Task: estimate the rev-vdW-DF2 result for MnFeS2 (space group #115) (remark: doubtful).
Answer: unit-cell volume 67.92 Å³ and number of atoms in the cell 4